Compound, Theory, Remark, Result
Bi2Te3/WSe2 heterobilayer, r2SCAN+rVV10 with HSE06 band edges, this method failed a lab check: barrier for holes, valence band step from Bi2Te3 to WSe2 0.360 eV
MgBr2 on SnSe2, r2SCAN+rVV10 with HSE06 band edges, this method failed a lab check: barrier for holes, valence band step from MgBr2 to SnSe2 1.54 eV
PtSeS/W0.25Mo0.75S2 heterobilayer, r2SCAN+rVV10 with HSE06 band edges, this method failed a lab check: barrier for holes, valence band step from PtSeS to W0.25Mo0.75S2 0.558 eV
In2Se3-tet/PtSTe heterobilayer, r2SCAN+rVV10 with HSE06 band edges, this method failed a lab check: barrier for holes, valence band step from In2Se3-tet to PtSTe 0.498 eV
WTeS/MoS2 heterobilayer, r2SCAN+rVV10 with HSE06 band edges, this method failed a lab check: barrier for holes, valence band step from WTeS to MoS2 -0.206 eV
HfSeS/antimonene heterobilayer, r2SCAN+rVV10 with HSE06 band edges, this method failed a lab check: barrier for holes, valence band step from HfSeS to antimonene 1.13 eV
CF/HfS2 heterobilayer, r2SCAN+rVV10 with HSE06 band edges, this method failed a lab check: barrier for holes, valence band step from CF to HfS2 2.11 eV
InOBr/CdI2 heterobilayer, r2SCAN+rVV10 with HSE06 band edges, this method failed a lab check: barrier for holes, valence band step from InOBr to CdI2 1.31 eV
arsenene/InSe heterobilayer, r2SCAN+rVV10 with HSE06 band edges, this method failed a lab check: barrier for holes, valence band step from arsenene to InSe -0.727 eV
HfS2/ZrS2 heterobilayer, r2SCAN+rVV10 with HSE06 band edges, this method failed a lab check: barrier for holes, valence band step from HfS2 to ZrS2 -0.109 eV
PtSTe/WTe2 heterobilayer, r2SCAN+rVV10 with HSE06 band edges, this method failed a lab check: barrier for holes, valence band step from PtSTe to WTe2 0.240 eV
ScOBr on In2Se3-tet, r2SCAN+rVV10 with HSE06 band edges, this method failed a lab check: barrier for holes, valence band step from ScOBr to In2Se3-tet 2.63 eV
W0.75Mo0.25Te2/GaSe heterobilayer, r2SCAN+rVV10 with HSE06 band edges, this method failed a lab check: barrier for holes, valence band step from W0.75Mo0.25Te2 to GaSe -1.478 eV
antimonene on WSi2N4, r2SCAN+rVV10 with HSE06 band edges, this method failed a lab check: barrier for holes, valence band step from antimonene to WSi2N4 -0.867 eV